Computed values

* Ba2NdInS5 (space group Cmc21, #36): r2SCAN+rVV10 shifted to the HSE06 gap (remark: 4f levels left out) calculated absorption threshold measured from the band-gap energy 0.14 eV, direct absorption onset at α = 10 μm⁻¹ 3.70 eV, absorption coefficient at 589 nm from direct transitions 0.00 per μm, ideal solar cell efficiency η (thickness L = 0.5 μm, direct absorption) 8.7 %
* Cs3RbAu2P2 (space group Pm), +3% biaxial strain in the (001) plane: r²SCAN longest P bond length in the first coordination shell 2.400 Å
* MgGaAlTeSe3 (space group P1): r2SCAN and r2SCAN+rVV10 (remark: signs depend on the cell's orientation) Pockels coefficient r22 -0.36 pm/V, Pockels coefficient r51 -0.35 pm/V, Pockels coefficient r21 -0.34 pm/V, Pockels coefficient r12 -0.20 pm/V, Pockels coefficient r61 -0.11 pm/V, Pockels coefficient r62 0.03 pm/V
* NbRh8 (space group I4/mmm): MACE-MPA-0 (machine-learned potential) G_H 128.7 GPa, modulus of elasticity (Hill average) 332.8 GPa, second-order elastic constant C11 460.6 GPa, second-order elastic constant C12 130.4 GPa, second-order elastic constant C13 210.0 GPa, second-order elastic constant C33 386.9 GPa